Simulation summary

## glassy Sn₁₂.₇Al₁₂In₇.₅Ga₅.₂O₆₂.₅
r2SCAN+rVV10 results
remark: a learned potential made the glass
vibrational entropy at 300 K: 2.16 k_B per atom
zero-point energy: 74.4 meV/atom

## glassy Al₃₀Ge₅.₁B₃.₉O₆₁
r2SCAN+rVV10 results
remark: a learned potential made the glass
vibrational entropy at 300 K: 1.59 k_B per atom
zero-point energy: 93.8 meV/atom

## glassy SbSe (atomic ratio Sb:Se = 32:68)
r2SCAN+rVV10 results
vibrational entropy at 300 K: 5.42 k_B per atom
zero-point energy: 22.0 meV/atom

## glassy Zr₃₁.₁La₂.₇O₆₆.₂
r2SCAN+rVV10 results
remark: a learned potential made the glass
vibrational entropy at 300 K: 2.31 k_B per atom
zero-point energy: 66.9 meV/atom

## glassy SbTeSe (atomic ratio Sb:Te:Se = 24:44:32)
r2SCAN+rVV10 results
remark: a learned potential made the glass
vibrational entropy at 300 K: 5.86 k_B per atom
zero-point energy: 18.8 meV/atom

## amorphous Ge18S82
r2SCAN+rVV10 results
remark: a learned potential made the glass
vibrational entropy at 300 K: 3.76 k_B per atom
zero-point energy: 43.4 meV/atom

## amorphous Zr42Al30Hf28 oxynitride with 10% N
r2SCAN+rVV10 results
remark: a learned potential made the glass
vibrational entropy at 300 K: 2.13 k_B per atom
zero-point energy: 74.2 meV/atom

## glassy B₂₈.₇Ca₁₄.₁O₅₇.₂
r2SCAN+rVV10 results
remark: a learned potential made the glass
vibrational entropy at 300 K: 1.73 k_B per atom
zero-point energy: 110 meV/atom

## amorphous Mo57N24Zn19
r2SCAN results
remark: a learned potential made the glass
vibrational entropy at 300 K: 3.26 k_B per atom
zero-point energy: 47.8 meV/atom

## glassy Sn₂₇.₄Si₄.₁Zn₂.₇O₆₅.₈
r2SCAN+rVV10 results
remark: a learned potential made the glass
vibrational entropy at 300 K: 2.30 k_B per atom
zero-point energy: 72.5 meV/atom

## amorphous Hf53Si24Al23 oxide
r2SCAN+rVV10 results
remark: a learned potential made the glass
vibrational entropy at 300 K: 2.09 k_B per atom
zero-point energy: 81.4 meV/atom

## melt-quenched amorphous FeCoB (atomic ratio Fe:Co:B = 39:33:28)
r2SCAN results
remark: a learned potential made the glass
vibrational entropy at 300 K: 2.75 k_B per atom
zero-point energy: 54.2 meV/atom

## glassy AsTeSe (atomic ratio As:Te:Se = 5:45:50)
r2SCAN+rVV10 results
remark: a learned potential made the glass
vibrational entropy at 300 K: 5.76 k_B per atom
zero-point energy: 20.1 meV/atom

## amorphous Ni78Hf22
r2SCAN results
remark: a learned potential made the glass; some cells are partly ordered
vibrational entropy at 300 K: 4.03 k_B per atom
zero-point energy: 32.0 meV/atom

## amorphous Hf50Al39Si11 oxide
r2SCAN+rVV10 results
remark: a learned potential made the glass
vibrational entropy at 300 K: 2.06 k_B per atom
zero-point energy: 80.1 meV/atom

## glassy SiB₂.₂₉₂N₀.₈₇₅ (density 2.446 g/cm³)
r2SCAN+rVV10 results
remark: a learned potential made the glass; the alloy has partly unmixed
vibrational entropy at 300 K: 1.27 k_B per atom
zero-point energy: 110 meV/atom

## glassy Ta₁₉.₇Ba₆.₆La₃.₃Si₃.₃O₆₇.₂
r2SCAN+rVV10 results
remark: a learned potential made the glass
vibrational entropy at 300 K: 2.63 k_B per atom
zero-point energy: 69.4 meV/atom

## glassy Hf₁₈.₈Ba₁₀.₃Ti₇.₇O₆₃.₂
r2SCAN+rVV10 results
remark: a learned potential made the glass
vibrational entropy at 300 K: 2.73 k_B per atom
zero-point energy: 63.3 meV/atom

## glassy WMoN (atomic ratio W:Mo:N = 55:40:5)
r2SCAN results
remark: a learned potential made the glass; some cells are partly ordered
vibrational entropy at 300 K: 4.26 k_B per atom
zero-point energy: 30.4 meV/atom

## amorphous Zr67W28Al5
r2SCAN results
remark: a learned potential made the glass; some cells are partly ordered
vibrational entropy at 300 K: 4.65 k_B per atom
zero-point energy: 25.7 meV/atom

## glassy GeAsSe (atomic ratio Ge:As:Se = 23:35:42)
r2SCAN+rVV10 results
remark: a learned potential made the glass
vibrational entropy at 300 K: 4.70 k_B per atom
zero-point energy: 28.4 meV/atom

## amorphous Ti85Te15 oxide
r2SCAN+rVV10 results
remark: a learned potential made the glass
vibrational entropy at 300 K: 2.15 k_B per atom
zero-point energy: 73.1 meV/atom

## glassy GeSbTeSe (atomic ratio Ge:Sb:Te:Se = 29:19:23:29)
r2SCAN+rVV10 results
remark: a learned potential made the glass
vibrational entropy at 300 K: 5.34 k_B per atom
zero-point energy: 22.4 meV/atom

## glassy AsTeS (atomic ratio As:Te:S = 19:8:73)
r2SCAN+rVV10 results
remark: a learned potential made the glass
vibrational entropy at 300 K: 4.17 k_B per atom
zero-point energy: 38.0 meV/atom

## glassy Hf–Al–O–N (27.9 at.% Hf, 7.4 at.% Al, 60.1 at.% O and 4.5 at.% N)
r2SCAN+rVV10 results
remark: a learned potential made the glass
vibrational entropy at 300 K: 2.31 k_B per atom
zero-point energy: 71.7 meV/atom

## glassy In₁₃.₆Zn₉.₇Ge₈.₂Sn₇.₄O₆₁.₂
r2SCAN+rVV10 results
remark: a learned potential made the glass
vibrational entropy at 300 K: 2.55 k_B per atom
zero-point energy: 66.0 meV/atom

## glassy Sn₁₄.₈In₁₀.₄Al₉.₃Ga₂.₆O₆₃
r2SCAN+rVV10 results
remark: a learned potential made the glass
vibrational entropy at 300 K: 2.24 k_B per atom
zero-point energy: 72.0 meV/atom

## melt-quenched amorphous MoNi
r2SCAN results
remark: a learned potential made the glass; some cells are partly ordered
vibrational entropy at 300 K: 3.85 k_B per atom
zero-point energy: 33.2 meV/atom

## glassy B₁₆.₅Al₁₁.₇P₈.₄O₆₃.₄
r2SCAN+rVV10 results
remark: a learned potential made the glass
vibrational entropy at 300 K: 1.64 k_B per atom
zero-point energy: 113 meV/atom

## glassy Zr₂₆.₇Al₈O₆₅.₃
r2SCAN+rVV10 results
remark: a learned potential made the glass
vibrational entropy at 300 K: 2.10 k_B per atom
zero-point energy: 72.9 meV/atom

## glassy B:H (56 at.% B and 44 at.% H, density 1.771 g/cm³)
r2SCAN+rVV10 results
remark: a learned potential made the glass; the glass is under strong stress
vibrational entropy at 300 K: 0.611 k_B per atom
zero-point energy: 192 meV/atom

## glassy SbTeSe (atomic ratio Sb:Te:Se = 16:76:8)
r2SCAN+rVV10 results
remark: a learned potential made the glass
vibrational entropy at 300 K: 6.13 k_B per atom
zero-point energy: 16.5 meV/atom